Al2GeO4F2 in Pnma / DFT-r2SCAN / slope of ω(P) for the highest-energy phonon 5.4 cm-1/GPa / Gruneisen parameter of the highest phonon mode 0.89 / γ_min for phonon modes with ω ≥ 50 cm-1 -0.03 / incompressibility 145 GPa
MoO5SiSr in C2/c / r2SCAN+U / slope of ω(P) for the highest-energy phonon 3.5 cm-1/GPa / Gruneisen parameter of the highest phonon mode 0.50 / γ_min for phonon modes with ω ≥ 50 cm-1 -2.6 / incompressibility 129 GPa
intermetallic YFe6Ga6 in Immm / DFT-r2SCAN / slope of ω(P) for the highest-energy phonon 5.2 cm-1/GPa / Gruneisen parameter of the highest phonon mode 2.13 / γ_min for phonon modes with ω ≥ 50 cm-1 1.06 / incompressibility 121 GPa
Mg3V2O8 (magnesium vanadium oxide) in Cmce / DFT-r2SCAN / slope of ω(P) for the highest-energy phonon 3.9 cm-1/GPa / Gruneisen parameter of the highest phonon mode 0.51 / γ_min for phonon modes with ω ≥ 50 cm-1 0.2 / incompressibility 120 GPa
N7ScSi4Sr in P63mc / DFT-r2SCAN / slope of ω(P) for the highest-energy phonon 4.4 cm-1/GPa / Gruneisen parameter of the highest phonon mode 0.82 / γ_min for phonon modes with ω ≥ 50 cm-1 -4.7 / incompressibility 197 GPa
Ba3Bi2O9Te in P-3c1 / DFT-r2SCAN / slope of ω(P) for the highest-energy phonon 6.4 cm-1/GPa / Gruneisen parameter of the highest phonon mode 0.99 / γ_min for phonon modes with ω ≥ 50 cm-1 0.31 / incompressibility 103 GPa
intermetallic SrMg in Pm-3m / DFT-r2SCAN / slope of ω(P) for the highest-energy phonon 11.6 cm-1/GPa / Gruneisen parameter of the highest phonon mode 1.39 / γ_min for phonon modes with ω ≥ 50 cm-1 1.39 / incompressibility 21 GPa
beta-F2Sn in P212121 / DFT-r2SCAN / slope of ω(P) for the highest-energy phonon -0.3 cm-1/GPa / Gruneisen parameter of the highest phonon mode -0.01 / incompressibility 12 GPa; vs experiment: F2Sn (monoclinic, C2/c): bulk modulus 17.19 GPa (single crystal, 293 K, adiabatic, Hill average of single-crystal constants, ultrasonic pulse)
intermetallic YNiPb in Pnma / DFT-r2SCAN / slope of ω(P) for the highest-energy phonon 4.1 cm-1/GPa / Gruneisen parameter of the highest phonon mode 1.96 / γ_min for phonon modes with ω ≥ 50 cm-1 1.1 / incompressibility 90 GPa
type-II clathrate Ge / DFT-r2SCAN / slope of ω(P) for the highest-energy phonon 5.0 cm-1/GPa / Gruneisen parameter of the highest phonon mode 1.09 / γ_min for phonon modes with ω ≥ 50 cm-1 -0.3 / incompressibility 62 GPa; vs experiment: Ge (diamond structure, Fd-3m): bulk modulus 77 GPa (single crystal)
Ba2CrTaO6 in P63/mmc / r2SCAN+U / slope of ω(P) for the highest-energy phonon 6.8 cm-1/GPa / Gruneisen parameter of the highest phonon mode 1.25 / γ_min for phonon modes with ω ≥ 50 cm-1 0.39 / incompressibility 152 GPa
AgCu2PS4 in I-42m / DFT-r2SCAN / slope of ω(P) for the highest-energy phonon 7.4 cm-1/GPa / Gruneisen parameter of the highest phonon mode 1.22 / γ_min for phonon modes with ω ≥ 50 cm-1 0.62 / incompressibility 79 GPa